First-principles data

formula; space group; system; functional; result
Mg2Sn2As3P; C2; P vacancy; r2SCAN+rVV10 with HSE06 band edges; "transition level above valence band (+1/0) 0.63 eV; transition level below conduction band (+1/0) 0.86 eV; transition level above valence band (0/-1) 0.85 eV; transition level below conduction band (0/-1) 0.63 eV"
tetragonal BaSr2RhIn; P4/mmm, tetragonal; -; DFT-r2SCAN; bulk modulus 30 GPa
tetragonal HfZr2TiO8; P-42m, tetragonal; -; DFT-r2SCAN; "lattice constant a 5.070 Å; lattice constant c 5.062 Å; density 6.849 g/cm³; mean distance to the nearest neighbour 1.995 Å; shortest distance from Zr to its first shell of neighbours 2.103 Å; longest distance from Zr to its first shell of neighbours 2.331 Å"
Cu2FeGeS4; I-42m; -; DFT-r2SCAN; "mean phonon frequency (Cu) 122 cm-1; mean phonon frequency (Fe) 175 cm-1; mean phonon frequency (Ge) 198 cm-1; mean phonon frequency (S) 274 cm-1"